Simulation summary

Crystal, Space group, Theory, Result
HfNbGaC, P-6m2, AM05, conventional cell volume 118.7 Å³; number of formula units Z 2
MgCu2O4, I4_1/amd, MACE-MPA-0 (machine-learned potential), cell volume (28 atoms) 339.6 Å³